With r²SCAN, we obtain for simple cubic germanium a conventional cell volume (1 atom) of 19.17 Å³ and a volume per atom of 19.17 Å³.

With rev-vdW-DF2, we obtain for CuSn2O3 (space group P4mm) a conventional cell volume (12 atoms) of 195.2 Å³.

Calculations on C14H16Cl2N2O6 (space group P-1) with rVV10 yield a conventional cell volume (40 atoms) of 379.7 Å³.

Calculations on AsBi2In6Ti15 (space group Fmmm) with GGA-PBEsol yield a conventional cell volume of 1707 Å³ and a number of atoms in the cell of 96.

With HSE, we obtain for CdIrNiGa (space group F-43m) a conventional cell volume (16 atoms) of 233.1 Å³.

With r²SCAN, we obtain for Fe6Ga2B (space group Fm-3m) a conventional cell volume of 423.4 Å³, a number of formula units Z of 4 and a volume per atom of 11.76 Å³.

With r²SCAN, we obtain for AlCu2GaNi4 (space group Pmm2) a conventional cell volume (8 atoms) of 90.40 Å³.

With BLYP, we obtain for BrClPb (space group P4/nmm) a conventional cell volume of 205.7 Å³ and a number of formula units Z of 2.

With TM, we obtain for HfPd2Cu (space group P4/mmm) a conventional cell volume (Z = 1) of 60.63 Å³ and a volume per atom of 15.16 Å³.

Calculations on Li8Sb3 (space group Immm) with r2SCAN+rVV10 yield a conventional cell volume of 411.0 Å³, a number of formula units Z of 2 and a volume per atom of 18.68 Å³.

Calculations on lanarkite (O5Pb2S) with GGA-PBEsol yield a conventional cell volume of 496.0 Å³ and a number of formula units Z of 4.

Calculations on C2HfTi (space group P4/mmm) with GGA-PBEsol yield a conventional cell volume of 44.90 Å³, a number of formula units Z of 1 and a volume per atom of 11.23 Å³.

Calculations on BaAu2 (space group P6/mmm) with GGA-PBE yield a conventional cell volume of 87.27 Å³ and a number of formula units Z of 1.

Calculations on Cu3Au-type HfIr3 with r²SCAN yield a conventional cell volume of 61.28 Å³, a number of formula units Z of 1 and a volume per atom of 15.32 Å³.

Calculations on LaSbSeZn (space group P4/nmm) with r²SCAN yield a conventional cell volume (Z = 2) of 212.2 Å³.

With PBE+U, we obtain for GdRhSb2 (space group P4/nmm) a conventional cell volume (8 atoms) of 188.2 Å³.

With MEAM (force field), we obtain for Ag4Cu (space group P4/nmm) a conventional cell volume (Z = 2) of 158.1 Å³.

With GGA-PBE, we obtain for hexagonal lanthanum bromide a conventional cell volume (Z = 2) of 258.5 Å³ and a volume per atom of 32.31 Å³.

Calculations on MgHgZn2Te2Se2 (space group C2) with PET-OMat-S+D3(BJ) (machine-learned potential) yield a conventional cell volume of 445.8 Å³ and a number of atoms in the cell of 16.

With HSE, we obtain for Pb3Ru2Sn (space group Fmm2) a conventional cell volume of 500.2 Å³ and a number of formula units Z of 4.

Calculations on Cd10Co2Nd (space group Cmcm) with GGA-PBE yield a conventional cell volume (Z = 4) of 1085 Å³.

With r²SCAN, we obtain for Pb3Si7 (space group I-4m2) a conventional cell volume (20 atoms) of 512.1 Å³.

With r2SCAN+rVV10, we obtain for iron telluride (space group Amm2) a conventional cell volume of 165.2 Å³, a number of atoms in the cell of 8 and a volume per atom of 20.65 Å³.

Calculations on α-titanium with GGA-PBE yield a conventional cell volume of 34.59 Å³ and a number of atoms in the cell of 2.